NbAu2 (space group P6/mmm, no. 191)
functional: BEEF-vdW
volume of the conventional unit cell (3 atoms): 53.60 Å³

scandium orthoniobate (space group P2_1/c, no. 14)
functional: HSE06
volume of the conventional unit cell: 141.6 Å³
number of atoms in the cell: 12
volume per atom: 11.80 Å³